Simulation summary

Al$_7$Ca$_6$O$_{16}$ [I$\bar{4}$3d]
functional: r2SCAN
hull distance: 0.0 meV/atom
cohesive energy per atom: 6.14 eV atom⁻¹
electronic DOS g(E$_F$): 0.07 per eV per atom
bare Sommerfeld coefficient: 5.2 mJ/(mol K²)
ρ: 2.64 g/cc

TlRbTe$_2$Se$_4$ [I$\bar{4}$2m]
functional: r2SCAN+rVV10
hull distance: 70 meV/atom
cohesive energy per atom: 2.74 eV atom⁻¹
electronic DOS g(E$_F$): 0.25 per eV per atom
bare Sommerfeld coefficient: 4.72 mJ/(mol K²)
ρ: 5.77 g/cc
SOC-corrected formation energy: -0.361 eV atom⁻¹

Ga$_3$VNb$_4$ [I4/mcm]
functional: r2SCAN
hull distance: 19 meV/atom
cohesive energy per atom: 5.27 eV atom⁻¹
electronic DOS g(E$_F$): 0.55 per eV per atom
bare Sommerfeld coefficient: 10.32 mJ/(mol K²)
ρ: 8.08 g/cc

CuAgO$_2$ [P2/m]
functional: r2SCAN
hull distance: 46 meV/atom
cohesive energy per atom: 3.58 eV atom⁻¹
electronic DOS g(E$_F$): 0.23 per eV per atom
bare Sommerfeld coefficient: 2.16 mJ/(mol K²)
ρ: 6.97 g/cc

Mg2In5Ga2 [P-1]
functional: r2SCAN
hull distance: 83 meV/atom
cohesive energy per atom: 2.36 eV atom⁻¹
electronic DOS g(E$_F$): 0.40 per eV per atom
bare Sommerfeld coefficient: 8.46 mJ/(mol K²)
ρ: 5.92 g/cc

ZnNi$_2$Mg$_2$ [P4/mbm]
functional: r2SCAN
hull distance: 73 meV/atom
cohesive energy per atom: 2.98 eV atom⁻¹
electronic DOS g(E$_F$): 0.63 per eV per atom
bare Sommerfeld coefficient: 7.40 mJ/(mol K²)
ρ: 5.20 g/cc

NaCu4F8 [C2/m]
functional: r2SCAN+U
hull distance: 108 meV/atom
electronic DOS g(E$_F$): 0.95 per eV per atom
bare Sommerfeld coefficient: 29.1 mJ/(mol K²)
ρ: 3.92 g/cc

AlPtHf [P$\bar{6}$2m]
functional: r2SCAN
hull distance: 9 meV/atom
cohesive energy per atom: 6.32 eV atom⁻¹
electronic DOS g(E$_F$): 0.65 per eV per atom
bare Sommerfeld coefficient: 4.62 mJ/(mol K²)
ρ: 12.75 g/cc
SOC-corrected formation energy: -1.118 eV atom⁻¹

Al$_3$Sc$_7$ [Immm]
functional: r2SCAN
hull distance: 16 meV/atom
cohesive energy per atom: 4.22 eV atom⁻¹
electronic DOS g(E$_F$): 0.83 per eV per atom
bare Sommerfeld coefficient: 19.6 mJ/(mol K²)
ρ: 3.04 g/cc

TaPd8Al2 [Immm]
functional: r2SCAN
hull distance: 35 meV/atom
cohesive energy per atom: 4.98 eV atom⁻¹
electronic DOS g(E$_F$): 0.32 per eV per atom
bare Sommerfeld coefficient: 8.2 mJ/(mol K²)
ρ: 10.83 g/cc
SOC-corrected formation energy: -0.616 eV atom⁻¹

SnIn$_3$Pt$_2$Sr$_2$ [Cm]
functional: r2SCAN
hull distance: 1 meV/atom
cohesive energy per atom: 3.98 eV atom⁻¹
electronic DOS g(E$_F$): 0.39 per eV per atom
bare Sommerfeld coefficient: 7.28 mJ/(mol K²)
ρ: 8.66 g/cc
SOC-corrected formation energy: -0.787 eV atom⁻¹

V9O17 [P-1]
functional: r2SCAN
hull distance: 3 meV/atom
cohesive energy per atom: 6.13 eV atom⁻¹
electronic DOS g(E$_F$): 0.27 per eV per atom
bare Sommerfeld coefficient: 16.1 mJ/(mol K²)
ρ: 4.71 g/cc

BiAuCa$_2$ [P4/mmm]
functional: r2SCAN+rVV10
hull distance: 113 meV/atom
cohesive energy per atom: 3.55 eV atom⁻¹
electronic DOS g(E$_F$): 0.27 per eV per atom
bare Sommerfeld coefficient: 2.56 mJ/(mol K²)
ρ: 7.58 g/cc
SOC-corrected formation energy: -0.833 eV atom⁻¹

RhNiNb [Amm2]
functional: r2SCAN
hull distance: 51 meV/atom
cohesive energy per atom: 5.86 eV atom⁻¹
electronic DOS g(E$_F$): 0.52 per eV per atom
bare Sommerfeld coefficient: 3.69 mJ/(mol K²)
ρ: 10.03 g/cc

AuPtPd$_6$ [P4/mmm]
functional: r2SCAN
hull distance: 7 meV/atom
cohesive energy per atom: 4.25 eV atom⁻¹
electronic DOS g(E$_F$): 1.26 per eV per atom
bare Sommerfeld coefficient: 23.68 mJ/(mol K²)
ρ: 13.98 g/cc
SOC-corrected formation energy: -0.043 eV atom⁻¹

Sr3WN3 [Cmcm]
functional: r2SCAN
hull distance: 70 meV/atom
cohesive energy per atom: 4.90 eV atom⁻¹
electronic DOS g(E$_F$): 0.34 per eV per atom
bare Sommerfeld coefficient: 5.60 mJ/(mol K²)
ρ: 5.93 g/cc
SOC-corrected formation energy: -0.938 eV atom⁻¹

SnGa$_2$Pd$_9$ [P4/mmm]
functional: r2SCAN
hull distance: 47 meV/atom
cohesive energy per atom: 4.28 eV atom⁻¹
electronic DOS g(E$_F$): 0.77 per eV per atom
bare Sommerfeld coefficient: 21.8 mJ/(mol K²)
ρ: 11.13 g/cc
SOC-corrected formation energy: -0.455 eV atom⁻¹

Ru$_2$Y$_3$Si$_4$ [C2/m]
functional: r2SCAN
hull distance: 43 meV/atom
cohesive energy per atom: 5.74 eV atom⁻¹
electronic DOS g(E$_F$): 0.43 per eV per atom
bare Sommerfeld coefficient: 9.18 mJ/(mol K²)
ρ: 5.71 g/cc

Co$_{12}$Mn$_5$Y$_2$ [R$\bar{3}$m]
functional: r2SCAN
hull distance: 110 meV/atom
cohesive energy per atom: 4.32 eV atom⁻¹
electronic DOS g(E$_F$): 0.42 per eV per atom
bare Sommerfeld coefficient: 18.6 mJ/(mol K²)
ρ: 7.52 g/cc

Pd$_4$Se [Fdd2]
functional: r2SCAN
hull distance: 83 meV/atom
cohesive energy per atom: 3.88 eV atom⁻¹
electronic DOS g(E$_F$): 0.50 per eV per atom
bare Sommerfeld coefficient: 5.85 mJ/(mol K²)
ρ: 10.49 g/cc
observed: Pd4Se (P-421c): density 10.74 g/cm³ (pycnometry)

InCu$_4$Y$_2$Ge$_3$ [P$\bar{4}$m2]
functional: r2SCAN
hull distance: 41 meV/atom
cohesive energy per atom: 4.27 eV atom⁻¹
electronic DOS g(E$_F$): 0.29 per eV per atom
bare Sommerfeld coefficient: 6.8 mJ/(mol K²)
ρ: 7.28 g/cc

AuNiNbTi [P4mm]
functional: r2SCAN
hull distance: 61 meV/atom
cohesive energy per atom: 5.10 eV atom⁻¹
electronic DOS g(E$_F$): 0.50 per eV per atom
bare Sommerfeld coefficient: 4.72 mJ/(mol K²)
ρ: 10.6 g/cc
SOC-corrected formation energy: -0.322 eV atom⁻¹

Zn$_4$HfBa [P6/mmm]
functional: r2SCAN
hull distance: 0.0 meV/atom
cohesive energy per atom: 2.64 eV atom⁻¹
electronic DOS g(E$_F$): 0.55 per eV per atom
bare Sommerfeld coefficient: 7.80 mJ/(mol K²)
ρ: 7.31 g/cc
SOC-corrected formation energy: -0.261 eV atom⁻¹

PtAg8Au2 [Immm]
functional: r2SCAN
hull distance: 78 meV/atom
cohesive energy per atom: 3.21 eV atom⁻¹
electronic DOS g(E$_F$): 0.28 per eV per atom
bare Sommerfeld coefficient: 7.2 mJ/(mol K²)
ρ: 12.26 g/cc
SOC-corrected formation energy: 0.029 eV atom⁻¹

Pt$_2$PdMg [P4/mmm]
functional: r2SCAN
hull distance: 3 meV/atom
cohesive energy per atom: 4.86 eV atom⁻¹
electronic DOS g(E$_F$): 1.01 per eV per atom
bare Sommerfeld coefficient: 9.52 mJ/(mol K²)
ρ: 14.25 g/cc
SOC-corrected formation energy: -0.552 eV atom⁻¹

YNiAl5 [P4/mmm]
functional: r2SCAN
hull distance: 42 meV/atom
cohesive energy per atom: 4.30 eV atom⁻¹
electronic DOS g(E$_F$): 0.29 per eV per atom
bare Sommerfeld coefficient: 4.76 mJ/(mol K²)
ρ: 3.91 g/cc

In$_6$ZnBa [P4/mmm]
functional: r2SCAN
hull distance: 7 meV/atom
cohesive energy per atom: 2.56 eV atom⁻¹
electronic DOS g(E$_F$): 0.28 per eV per atom
bare Sommerfeld coefficient: 5.36 mJ/(mol K²)
ρ: 6.69 g/cc

SnCo$_2$Zr$_2$ [Cmmm]
functional: r2SCAN
hull distance: 48 meV/atom
cohesive energy per atom: 5.19 eV atom⁻¹
electronic DOS g(E$_F$): 0.65 per eV per atom
bare Sommerfeld coefficient: 7.65 mJ/(mol K²)
ρ: 7.87 g/cc
SOC-corrected formation energy: -0.373 eV atom⁻¹

Au$_4$ScY [P4/mmm]
functional: r2SCAN
hull distance: 16 meV/atom
cohesive energy per atom: 4.52 eV atom⁻¹
electronic DOS g(E$_F$): 0.35 per eV per atom
bare Sommerfeld coefficient: 4.92 mJ/(mol K²)
ρ: 13.02 g/cc
SOC-corrected formation energy: -0.894 eV atom⁻¹

WV [Imma]
functional: r2SCAN
hull distance: 0.0 meV/atom
cohesive energy per atom: 6.40 eV atom⁻¹
electronic DOS g(E$_F$): 0.83 per eV per atom
bare Sommerfeld coefficient: 3.94 mJ/(mol K²)
ρ: 13.44 g/cc
SOC-corrected formation energy: -0.072 eV atom⁻¹

In$_3$Mg$_8$ [P$\bar{1}$]
functional: r2SCAN
hull distance: 15 meV/atom
cohesive energy per atom: 2.00 eV atom⁻¹
electronic DOS g(E$_F$): 0.33 per eV per atom
bare Sommerfeld coefficient: 8.5 mJ/(mol K²)
ρ: 3.58 g/cc

NiCaAs$_2$ [Cmcm]
functional: r2SCAN
hull distance: 38 meV/atom
cohesive energy per atom: 3.88 eV atom⁻¹
electronic DOS g(E$_F$): 0.36 per eV per atom
bare Sommerfeld coefficient: 3.36 mJ/(mol K²)
ρ: 5.52 g/cc